PBE+D3(BJ) predicts that Mo1 S2 Se2 W1 [P-6m2] has a unit-cell volume of 111.2 Å³ and a number of formula units Z of 1. PW91 predicts that Zr2CAl MAX phase [P63/mmc] has a unit cell volume of 140.1 Å³ and a number of atoms in the cell of 8. PBE+D3(BJ) gives Mo2 Nb1 Se8 W1 [P3m1] a volume of the unit cell of 240.4 Å³ and a number of atoms in the cell of 12. r2SCAN+D3(BJ)-ATM gives Zr3SeS2 [R32] a cell volume (hexagonal axes, 18 atoms) of 332.1 Å³ and a volume per atom of 18.45 Å³. BEEF-vdW gives In3AlPNSb2 [Pm] a unit cell volume of 209.3 Å³ and a number of formula units Z of 1. r2SCAN-L predicts that CoP2 [P21/c] has a conventional cell volume (Z = 4) of 157.9 Å³ and a volume per atom of 13.16 Å³. r2SCAN+rVV10 predicts that Ca1 Te8 Ti4 [R-3m] has a unit cell volume (hexagonal axes, 39 atoms) of 1153 Å³. HSE gives Al3 Ca3 O14 Sb1 Si2 [P321] a volume of the conventional unit cell of 274.6 Å³, a number of atoms in the cell of 23 and a volume per atom of 11.94 Å³. r²SCAN gives ScTi4Co3Pd12 [R3m] a conventional cell volume (hexagonal axes, 60 atoms) of 865.2 Å³ and a volume per atom of 14.42 Å³. PET-OMAD-S (machine-learned potential) predicts that MoAlB MAB phase has a volume of the unit cell (12 atoms) of 137.5 Å³. GGA-PBEsol predicts that wurtzite SiGe [P63mc] has a cell volume of 85.68 Å³, a number of formula units Z of 2 and a volume per atom of 21.42 Å³. r²SCAN predicts that NaW4Si8N16 [P-6m2] has a unit-cell volume (Z = 1) of 329.1 Å³ and a volume per atom of 11.35 Å³. GGA-PBEsol gives Ag2 Ba1 In4 Rh1 [R-3m] a conventional cell volume (hexagonal axes, 24 atoms) of 565.3 Å³. HSE predicts that Mg11CdO12 [P-3m1] has a conventional cell volume (Z = 1) of 230.2 Å³ and a volume per atom of 9.590 Å³. r²SCAN predicts that Ca2La2O(BO3)2F2 [P-62m] has a cell volume V of 577.4 Å³ and a number of atoms in the cell of 45. r²SCAN predicts that Ga4 In1 N5 [Imm2] has a volume of the conventional unit cell of 243.8 Å³, a number of formula units Z of 2 and a volume per atom of 12.19 Å³. r²SCAN predicts that F5 O7 Ta4 [C2/m] has a unit-cell volume (32 atoms) of 491.2 Å³ and a volume per atom of 15.35 Å³. GFN1-xTB (tight binding) gives GaAlP2 [C2/m] a cell volume V (16 atoms) of 369.6 Å³ and a volume per atom of 23.10 Å³. GGA-PBE gives gallium nitride a unit cell volume (Z = 2) of 47.06 Å³ and a volume per atom of 11.76 Å³. PET-OMat-S (machine-learned potential) gives Co5 Ir1 Ni3 [P31m] a unit-cell volume of 101.8 Å³ and a number of atoms in the cell of 9. rev-vdW-DF2 predicts that Mo2 S1 Te7 W2 [Cm] has a cell volume of 595.0 Å³ and a number of atoms in the cell of 24. r2SCAN+rVV10 predicts that Lu3AsSeS [Imm2] has a cell volume (12 atoms) of 253.9 Å³. SevenNet-l3i5 (machine-learned potential) predicts that Cd1 Te2 Zn1 [R3m] has a cell volume (hexagonal axes) of 394.9 Å³ and a number of formula units Z of 3. vdW-DF-C09 predicts that Ag3 Al4 La2 Ni3 [Amm2] has a unit cell volume of 426.8 Å³ and a number of atoms in the cell of 24.